Simulation summary

We ran r2SCAN + SOC on F6Mg2Mn (No. 136) and found that its anisotropy constant K is -0.0078 MJ/m³, its E_MAE is -0.0051 meV per magnetic atom and its spin-only saturation magnetization μ₀M_s is 0.56 T. When SrCa2F7 (C2/m) is calculated with r2SCAN + SOC, the anisotropy constant K is 0.015 MJ/m³ and the E_MAE is 0.014 meV per magnetic atom. When V2MoSe4S2 (P3m1) is calculated with r2SCAN + SOC, the anisotropy constant K is -0.82 MJ/m³ and the E_MAE is -0.47 meV per magnetic atom. We ran r2SCAN + SOC on Cl6MnRb2 (No. 225) and found that its anisotropy constant K is -0.0072 MJ/m³ and its E_MAE is -0.010 meV per magnetic atom. We ran r2SCAN + SOC on MoS2Se2V (No. 187) and found that its anisotropy constant K is -0.13 MJ/m³, its E_MAE is -0.092 meV per magnetic atom and its spin-only saturation magnetization μ₀M_s is 0.10 T. When Cl6MnPbV (No. 163) is calculated with r2SCAN + SOC, the anisotropy constant K is -0.19 MJ/m³ and the E_MAE is -0.13 meV per magnetic atom. When FePd3Pt2 (No. 11) is calculated with r2SCAN + SOC, the anisotropy constant K is 1.16 MJ/m³, the E_MAE is 0.64 meV per magnetic atom, the magnetic anisotropy field HK is 4.4 T, the hardness parameter κ is 1.83, the theoretical (BH)_max is 86 kJ/m³ and the spin-only saturation magnetization μ₀M_s is 0.66 T. When C2CaCrO6 (No. 2) is calculated with r2SCAN + SOC, the anisotropy constant K is 0.55 MJ/m³ and the E_MAE is 0.39 meV per magnetic atom. When Mn4O8Zn (No. 166) is calculated with r2SCAN + SOC, the anisotropy constant K is 0.36 MJ/m³ and the E_MAE is 0.083 meV per magnetic atom. When V6CrFe (Cmmm) is calculated with r2SCAN + SOC, the anisotropy constant K is 0.035 MJ/m³ and the E_MAE is 0.0055 meV per magnetic atom. We ran r2SCAN + SOC on As3H4MnNS6 (No. 146) and found that its anisotropy constant K is 0.0088 MJ/m³ and its E_MAE is 0.015 meV per magnetic atom. When 2H-BaMnO3 (No. 194) is calculated with r2SCAN + SOC, the anisotropy constant K is -0.32 MJ/m³ and the E_MAE is -0.14 meV per magnetic atom. When Cu3Ni2 (No. 166) is calculated with r2SCAN + SOC, the anisotropy constant K is -0.84 MJ/m³ and the E_MAE is -0.14 meV per magnetic atom. When Ga2MnZr6 (No. 189) is calculated with r2SCAN + SOC, the anisotropy constant K is 0.049 MJ/m³. When Fe3MnZr2 (No. 194) is calculated with r2SCAN + SOC, the anisotropy constant K is 0.97 MJ/m³, the E_MAE is 0.14 meV per magnetic atom, the magnetic anisotropy field HK is 2.6 T, the hardness parameter κ is 1.18, the theoretical (BH)_max is 173 kJ/m³ and the spin-only saturation magnetization μ₀M_s is 0.93 T. When CsMn3O6 (No. 5) is calculated with r2SCAN + SOC, the anisotropy constant K is 0.73 MJ/m³ and the E_MAE is 0.24 meV per magnetic atom.